Simulation summary

crystal  symmetry  case  functional  result  observed
β-Al2TiO5  -  +1% [001] uniaxial strain  DFT (r2SCAN)  lowest optical phonon frequency at Γ (imaginary shown as negative) 154.1 cm-1; average ε∞ 3.852; mean long-wavelength refractive index 1.963  unstrained Al2TiO5 (Cmcm): refractive index = 2.025 (at 589 nm, least principal value)
Ba2Sc2O5  P4/mmm, tetragonal  at 9 GPa  CHGNet 0.3.0 (machine-learned potential)  lowest optical phonon frequency at Γ (imaginary shown as negative) 86.13 cm-1  -